DFT results

1. TiO2 [#141]: DD-RSH-CAM calculated Eg 7.21 eV [experiment: TiO2 (phase not stated): band gap = 3.2 eV]
2. LaFePoO6 [#163]: r2SCAN+U Fe-site μ_spin magnitude (incl. SOC) 4.02 Bohr magnetons